{"formula": "NiMoSi", "sg": "F-43m", "xc": "DFT-PBEsol", "remark": "another spin order may be lower", "magnetic moment [μB per formula unit]": 1.32}